* crystal of ZnTe grown at anion share 0.25 and a temperature of 1000 °C, with arsenic doping of 10^19.33 per cm³: VASP (PBEsol with hybrid band edges) log₁₀(p/cm⁻³) 19.31, acceptor ionization energy 0.0495 eV, log₁₀(compensating charge density/cm⁻³) 18.01, supersaturation of the dopant -0.107 eV
* rock-salt SnS: r2SCAN+rVV10, harmonic lowest zone-centre optical mode frequency calculated with r2SCAN (negative if imaginary) -55 cm-1, highest Γ-point phonon frequency without LO-TO splitting (r2SCAN) -55 cm-1, lowest r2SCAN phonon frequency at zone-boundary points q = G/2 (negative if imaginary) -87 cm-1, wavenumber of the largest imaginary mode at the r²SCAN level (written as negative, 0 if absent) -87 cm-1, ω_max (r2SCAN) 240 cm-1